Computed values

Calculations on Fe2CoPd (space group #139) with vdW-DF2 yield a conventional cell volume of 108.7 Å³, a number of formula units Z of 2 and a volume per atom of 13.59 Å³.
With PET-OMat-S (machine-learned potential), we obtain for ordered Sn0.25Si0.25Ge0.5 (space group #115) a conventional cell volume (4 atoms) of 102.8 Å³.
Calculations on full-Heusler Ni2MnSn with B3LYP yield a conventional cell volume of 230.4 Å³ and a number of atoms in the cell of 16.
Calculations on PtAl3 (space group P21/m) with OFR2 yield a conventional cell volume (Z = 2) of 123.1 Å³.
Calculations on Fe7Si (space group #139) with PET-OMat-S (machine-learned potential) yield a conventional cell volume (Z = 2) of 179.5 Å³ and a volume per atom of 11.22 Å³.
With r²SCAN+rVV10, we obtain for HgBH4 (space group #136) a conventional cell volume of 284.4 Å³ and a number of atoms in the cell of 24.
Calculations on PbMnO3 (space group P2/c) with r²SCAN+U+rVV10 yield a conventional cell volume (20 atoms) of 282.8 Å³.
Calculations on Li8Cd4Sn4S15 (space group #6) with r²SCAN yield a conventional cell volume (Z = 1) of 718.3 Å³.
Calculations on GeAsSe (space group #52) with PET-MAD-S 1.6+D3(BJ) (machine-learned potential) yield a conventional cell volume of 616.0 Å³ and a number of formula units Z of 8.
With RPBE, we obtain for ordered Ta0.5Nb0.5N (space group #25) a conventional cell volume of 44.75 Å³ and a number of atoms in the cell of 4.
With SevenNet-0 (machine-learned potential), we obtain for CoPtNi2Si4 (space group #11) a conventional cell volume of 205.4 Å³ and a number of atoms in the cell of 16.
With r²SCAN, we obtain for Sr5(BO3)3Br (space group #20) a conventional cell volume (72 atoms) of 1078 Å³ and a volume per atom of 14.97 Å³.
Calculations on rock-salt NbC (space group Fm-3m) with r²SCAN yield a conventional cell volume of 90.03 Å³, a number of atoms in the cell of 8 and a volume per atom of 11.25 Å³.
Calculations on LiPdAs (space group #194) with GGA-PBE yield a conventional cell volume of 186.4 Å³, a number of formula units Z of 4 and a volume per atom of 15.53 Å³.
With HSEsol, we obtain for Ba3GaN3 (space group P21/c) a conventional cell volume (56 atoms) of 1075 Å³.
With r²SCAN+rVV10, we obtain for Sc4Ge3 (space group #220) a conventional cell volume (Z = 4) of 557.8 Å³.